{"formula": "Fe4CrO8", "sg": "C2/m", "xc": "r2SCAN+U", "net magnetic moment [μB per formula unit]": 2.00}
{"formula": "ZnTi(BO3)2", "sg": "R-3", "xc": "DFT (r2SCAN)", "total spin moment [μB/formula unit]": 0.00}
{"formula": "MgRh2Bi2", "sg": "Pmmn", "xc": "DFT (r2SCAN)", "magnetic moment [μB per formula unit]": 0.36}
{"formula": "SrHg2ZnO4", "sg": "I4/mcm", "xc": "DFT (r2SCAN)", "total spin moment [μB/formula unit]": 0.00}